Computed values

Q: What does DFT (r2SCAN) give for orthorhombic Ca2Cu3O5 in Cmmm (at 300 kelvin)?
A: The median free path (heat carriers) is 9.3 nm, the median speed (heat carriers) is 3.7 km/s and the median lifetime (heat carriers) is 2.8 ps.

Task: estimate the DFT (r2SCAN) result for tetragonal Al2CrV5 in I4/mmm.
Answer: plasma frequency 2.63 eV, rms Fermi velocity 2.42 ×10⁵ m/s, resistivity times mean free path 18.7 ×10⁻¹⁶ Ω m², lowest plasma frequency 1.60 eV, highest plasma frequency 3.01 eV and resistivity times mean free path along best axis 14.5 ×10⁻¹⁶ Ω m²

Q: What does DFT (PBEsol) give for rhombohedral GaH6Y in R-3m?
A: The lowest optical phonon at the zone centre (negative if imaginary) is 127.8 cm⁻¹.

Task: estimate the DFT (r2SCAN) result for tetragonal NiRuTi2 in P4/mmm.
Answer: reflectance (450 nm) 53 %, reflectance (550 nm) 50 %, reflectance (633 nm) 46 % and reflectance (650 nm) 46 %

Task: estimate the r²SCAN+U result for SrBiMn2O6 in I4mm.
Answer: density 7.13 g/cm³

Task: estimate the DFT (r2SCAN) result for trigonal Cr2Cs3NaO8 in P-3m1.
Answer: rms displacement along one axis at 0 K (Cs) 0.049 Å, rms displacement along one axis at 0 K (Na) 0.075 Å, rms displacement along one axis at 0 K (Cr) 0.046 Å and rms displacement along one axis at 0 K (O) 0.077 Å

Task: estimate the r²SCAN+U shifted to the HSE06 gap result for SrVSiO5 in C2/c.
Answer: calculated onset above band gap 0.24 eV, onset of direct absorption at 10 per μm 3.86 eV, direct absorption at 589 nm 0.00 per μm and efficiency of an ideal solar cell 0.5 μm thick by direct absorption 9.2 %

Q: What does DFT (r2SCAN) give for Co3AuN in Pm-3m?
A: The log moment slope with log volume is 0.49 and the hydrostatic bulk modulus is 215 GPa.